formula, symmetry, theory, spin polarization of the current [%]
Cs5Np2F12, P-1, r²SCAN+U, 100
NaFeVSe3, P21/m, r²SCAN, 7
Rb3ScU2S6, C2/m, r²SCAN+rVV10, 100
Ba2F5, Ibam, r²SCAN, -100